Calculated properties

compound & space group & theory & formation energy per atom [eV/atom] \\
\hline
C3H7N9O & P21/c & r²SCAN+rVV10 & -0.07 \\